First-principles data

r²SCAN+rVV10 gives Pm-3m TiIr3(100) on F-43m GaSb(100) a shortest distance across the interface of 2.49 angstrom and an interface dipole potential of 0.72 eV. r²SCAN+rVV10 gives SrRuO$_3$(010) grown on SrTiO$_3$(100) a shortest distance across the interface of 1.98 angstrom and an interface dipole potential of 2.50 eV. r²SCAN+rVV10 gives I4/mmm TiAl3(101) on P63/mmc LiNbO2(0001) a shortest distance across the interface of 2.80 angstrom and an interface dipole potential of 2.90 eV. r²SCAN+rVV10 gives SiTe$_2$(01$\bar{1}$1) grown on PbSe(100), fit 2 a shortest distance across the interface of 3.49 angstrom and an interface dipole potential of -0.460 eV. r²SCAN+rVV10 predicts that I4/mcm Fe2B(001) on P21/c La2SiO5(100) has a shortest distance across the interface of 1.44 angstrom and an interface dipole potential of 3.46 eV. r²SCAN+rVV10 predicts that P63/mmc V2AlC(0001) on R-3m BaTiF6(11-20) has a shortest distance across the interface of 1.95 angstrom and an interface dipole potential of 0.45 eV. r²SCAN+rVV10 predicts that Pt(111) grown on As$_2$Te$_3$(100) has a shortest distance across the interface of 2.37 angstrom and an interface dipole potential of 1.32 eV. r²SCAN+rVV10 predicts that SiO$_2$(001) (P4$_1$2$_1$2) grown on TeO$_2$(100) has a shortest distance across the interface of 1.63 angstrom.